DFT results

compound & symmetry & method & bulk elastic modulus [GPa] \\
\hline
InAl$_{2}$P$_{3}$ & Cc & r2SCAN meta-GGA & 83 \\
Hf$_{2}$CuGe$_{2}$PS & P4/nmm & r2SCAN meta-GGA & 139 \\
ordered Mg$_{0.75}$Cd$_{0.25}$B$_{2}$ & P6/mmm & BEEF-vdW & 149 \\
AuVS$_{2}$ & P6$_{3}$/mmc & r2SCAN meta-GGA & 85 \\
teepleite (Na$_{2}$[B(OH)$_{4}$]Cl) & - & r2SCAN meta-GGA & 37 \\
ordered Sr$_{3}$Sb$_{0.5}$P$_{1.5}$ & P2$_{1}$/m & r2SCAN+rVV10 & 38 \\
Bi$_{3}$SbS$_{4}$Br$_{4}$ & P1 & PET-OMAD-S+D3(BJ) (machine-learned potential) & 36 \\
VMn$_{4}$Co$_{10}$Si$_{5}$ & R$\bar{3}$m & r2SCAN meta-GGA & 234 \\
CoSb2O6 & P-31m & PET-OMat-S (machine-learned potential) & 120 \\
TaRu2 & Pnma & r2SCAN meta-GGA & 280 \\
Cs$_{2}$Ag$_{2}$Ni(SCN)$_{6}$·2H$_{2}$O & P2$_{1}$/c & r2SCAN+rVV10 & 16 \\
RbNaLiAs & R3m & DFT (PBEsol) & 16 \\
Sm$_{2}$CoC & Immm & r2SCAN meta-GGA & 58 \\
ordered CdS$_{0.2}$Se$_{0.8}$ & R3m & DFT-LDA & 62 \\
Rb$_{2}$NaInI$_{2}$Cl$_{2}$ & P2/m & PET-MAD-S 1.6 (machine-learned potential) & 14 \\
MgFe2PtO6 & R3 & r2SCAN+U & 195 \\
Ca2Mg17 & R-3m & r2SCAN meta-GGA & 35 \\
La3Ni2B2N3 & I4/mmm & r2SCAN meta-GGA & 153 \\
ZnTaO$_{3}$ & P$\bar{3}$1m & r2SCAN meta-GGA & 90 \\
tetragonal YMn4Ga8 & I4/mmm, #139 & r2SCAN meta-GGA & 78 \\
PrMg$_{2}$Ni$_{9}$ & R$\bar{3}$m & r2SCAN meta-GGA & 143 \\
AuSn$_{4}$Sb & R$\bar{3}$m & PET-OMat-S (machine-learned potential) & 41 \\
Y3ScO6 & R-3 & r2SCAN meta-GGA & 156 \\
Ca$_{5}$Lu$_{4}$Ge$_{10}$ & Cmmm & r2SCAN meta-GGA & 64 \\